At the r²SCAN+D3(BJ)-ATM level, sodium vanadium telluride (Na3VTe4) (R3m) shows a unit cell volume (hexagonal axes, 24 atoms) of 719.8 Å³.
At the optB88-vdW level, Pt3SSe5 (R3) shows a unit cell volume (hexagonal axes) of 578.5 Å³ and a number of formula units Z of 3.